At the HSE06 level, $\mathrm{F_{O}}$–$\mathrm{O_{i}}$ in corundum (Al$_{2}$O$_{3}$) (remark: the host may rearrange around F_O–O_i(+2)) shows a binding energy of the complex (positive = bound) for ($\mathrm{F_{O}}$-$\mathrm{O_{i}}$)$^{••}$ formed from $\mathrm{F_{O}}^{•}$ + $\mathrm{O_{i}}^{•}$ of 0.12 eV.

At the HSE06 level, $\mathrm{Al_{Hf}}$–$\mathrm{F_{O}}$ in ferroelectric orthorhombic HfO$_{2}$ (remark: the host may rearrange around Al_Hf–F_O(+2); the host may rearrange around Al_Hf(+1)) shows a binding energy of the complex (positive = bound) for Fermi level at the host's own trapped hole's level of 0.11 eV.